compound	space group	system	method	calculated band gap E_g [eV]
ordered Ba0.75Sr0.25MoO4	P1, triclinic	-	HSE	5.49
CaLi2OTe	P4/mmm, tetragonal	-	HSE12s	2.89
C16H12Cl2O4	P-1, triclinic	-	HSE	4.38
B3As2Sb	I-4m2	at 10 GPa	HSE	1.41
HfNa2Te3	C2/m, monoclinic	-	HSE	1.55
Ti3Al7	P-4m2	-	r²SCAN	0.00
Co15Ni4V	P4/mmm, tetragonal	-	r²SCAN	0.00
F8LuSrY	C2, monoclinic	-	LDA (VWN)	6.64